DFT results

At the r²SCAN level, RhAg3Br2F6 [C2/m] shows a DOS at the Fermi level of 0.37 per eV per atom.
At the r²SCAN+rVV10 level, BaAg5Se4 [Immm] shows a DOS at the Fermi level of 0.40 per eV per atom.
According to r²SCAN, Zn2Pd3Sc4 [C2/m] has a DOS at the Fermi level of 0.56 per eV per atom.
According to r²SCAN, GaV2Nb [P4/mmm] has a DOS at the Fermi level of 0.27 per eV per atom.
At the r²SCAN level, GdCeAs [I4/mmm] shows a DOS at the Fermi level of 1.00 per eV per atom.
According to r²SCAN+rVV10, Bi2InBa2 [P4/mbm] has a DOS at the Fermi level of 0.41 per eV per atom.
At the r²SCAN level, Pd6Ca2Te [C2/m] shows a DOS at the Fermi level of 0.53 per eV per atom.
At the r²SCAN level, RuCa3O6 [R-3] shows a DOS at the Fermi level of 0.48 per eV per atom.
At the r²SCAN+rVV10 level, Bi2PtLa [P4/nmm] shows a DOS at the Fermi level of 0.71 per eV per atom.
According to r²SCAN, MnNi6Ga5 [Cmmm] has a DOS at the Fermi level of 0.44 per eV per atom.
According to r²SCAN, RhMn3N antiperovskite has a DOS at the Fermi level of 0.39 per eV per atom.
According to r²SCAN, Ga4IrSr [Cmcm] has a DOS at the Fermi level of 0.38 per eV per atom.
According to r²SCAN, InPt7Ca2P3 [I-4m2] has a DOS at the Fermi level of 0.31 per eV per atom.
At the r²SCAN level, Ga6Ag2Ba [Immm] shows a DOS at the Fermi level of 0.31 per eV per atom.
According to r²SCAN, CuPt3Y2Ge4 [P-4m2] has a DOS at the Fermi level of 0.42 per eV per atom.
According to r²SCAN, Cr4TaSc [F-43m] has a DOS at the Fermi level of 0.44 per eV per atom.
According to r²SCAN, BiIrCa2N [P4/mmm] has a DOS at the Fermi level of 0.46 per eV per atom.
According to r²SCAN, Zn5Ga [Cmmm] has a DOS at the Fermi level of 0.30 per eV per atom.
According to r²SCAN, Y5Mg4Ru4 [I4/m] has a DOS at the Fermi level of 0.40 per eV per atom.
According to r²SCAN, CaY [R-3m] has a DOS at the Fermi level of 0.85 per eV per atom.
According to r²SCAN, Sc2Ni3Al9 [C2/c] has a DOS at the Fermi level of 0.41 per eV per atom.
According to r²SCAN, RhHf3Si3 [Cmcm] has a DOS at the Fermi level of 0.25 per eV per atom.
At the r²SCAN level, RhCaGe3 [Cmmm] shows a DOS at the Fermi level of 0.40 per eV per atom.
According to r²SCAN, ZrGa2Al [P4/mmm] has a DOS at the Fermi level of 0.40 per eV per atom.